Computed values

Within DFT (r2SCAN), RbHSeO4 (P2_12_12_1, orthorhombic) is found to have a ΔE_hull of 0.0 meV/atom, a cohesive energy of the solid of 3.62 eV atom⁻¹ and a density of 3.40 g/cm3. Measurements on RbHSeO4 (III, triclinic, P1) find a density of 3.38 g/cm³ (298 K, X-ray). amorphous Ta44Ti30Si21La5 oxide was studied in r2SCAN+rVV10 (remark: a learned potential made the glass), where its minimum thermal conductivity at room temperature (Cahill-Pohl model) equals 0.87 W/(m·K), its κ_min (Cahill-Pohl, high-T limit) equals 0.95 W/(m·K), its longitudinal elastic wave speed equals 4.59 km s⁻¹ and its shear wave speed equals 2.50 km s⁻¹. P-6m2 WN(10-10) on P63/mmc InSe(0001) was studied in r2SCAN+rVV10 with HSE06 band edges (remark: this method failed a lab check: a barrier's change between two metals on one substrate), where its n-type barrier height equals 0.502 eV and its p-type barrier height equals 0.620 eV. double perovskite Sr2FeNbO6 (I4/m, tetragonal) was studied in optPBE-vdW (remark: not the ground state; doubtful), where its volume per atom equals 12.4 Å³ per atom. Within hybrid DFT (HSE06), Tl2InPuS4 (P2/m) is found to have a calculated band-gap energy of 0.69 eV. ordered HgSnAs1.5Sb0.5 (C2, monoclinic) was studied in DFT (r2SCAN), where its incompressibility equals 51 GPa. Within DFT (r2SCAN), KZr3O6 (Cm, monoclinic) is found to have a volume per atom of 13.5 Å³ per atom. ordered Ta0.5Nb0.5Se2 (P-6m2, hexagonal) was studied in r2SCAN+rVV10, where its number of electrons in occupied 5d states per Ta atom equals 3.9, its number of electrons in occupied 4d states per Nb atom equals 4.1, its occupied Nb 4d band center relative to the valence band maximum equals -2.76 eV, its number of electrons in occupied 4p states per Se atom equals 4.3 and its occupied Se 4p band center relative to the valence band maximum equals -2.96 eV. a pentamolybdenum trisilicide/silicon(111) Schottky junction, with interfacial Ge was studied in r2SCAN with HSE06 band edges (remark: this method failed its lab check), where its n-type barrier height equals 0.59 eV and its p-type barrier height equals 0.53 eV. Within r2SCAN+rVV10, Tl3PO3S (P6_3, hexagonal) is found to have an electron effective mass m* of 0.61 m_e. Within HSE06+BSE, Na2PtC6N6 (P-31m) (+0.5% biaxial strain in the (0001) plane) is found to have a spectral position of the lowest-energy bright exciton of 5.428 eV and a refractive index at 589 nm including excitonic effects of 1.698. When unstrained Na2PtC6N6 (phase not stated) is measured, the refractive index is 1.549 (single crystal, least principal value). ordered Mg0.5Zn0.5Pd (Fm-3m, cubic) was studied in DFT (PBEsol) (remark: without LO-TO splitting), where its highest-frequency Γ mode without LO–TO splitting equals 291 cm^-1. Within r2SCAN with HSE06 band edges, Pt3Si on 4H-SiC(000-1) (remark: this method failed its lab check) is found to have an n-type barrier height of 1.30 eV and a p-type barrier height of 1.84 eV. Substitutional lithium on the cadmium site in AgCd2GaS4 (I-42m, tetragonal) (growth conditions most conducive to defect formation) was studied in r2SCAN with HSE06 band edges (remark: further charges may be stable), where its energy of formation for net charge +1 with the electron chemical potential at the VBM equals 1.35 eV, its energy of formation for net charge 0 with the electron chemical potential at the VBM equals 0.87 eV and its energy of formation for net charge -1 with the electron chemical potential at the VBM equals 1.33 eV. ReOBr4 (I4/m, tetragonal) was studied in r2SCAN+rVV10, where its Js equals 0.076 T and its DOS spin polarization at EF equals 100 %. Within r2SCAN+U, the Mg2NiO3(101) surface (Immm, orthorhombic) (outermost layer MgO, subsurface NiO) is found to have a specific surface energy of 1.76 J m-2.